Computed values

[MACE-MPA-0 (machine-learned potential)] Zn2Rh2Sr (space group I4/mmm, No. 139), (100) face, 4.3 Å thick layer: γ_surf = 0.89 J/m^2
[r2SCAN meta-GGA] rubidium tetraperoxotantalate (space group I-42m, No. 121), (213) face (remark: may be polar): γ_surf = 0.41 J/m^2